- Cd0.5Zn0.5TiO3 in R-3, no. 148, chemically disordered alloy: HSE06 calculated Eg^SOC 4.79 eV, calculated direct gap Eg^dir 4.84 eV, calculated band-gap bowing -0.03 eV
- BaAuAs in P-6m2: r2SCAN+rVV10 calculated Eg^SOC 0.00 eV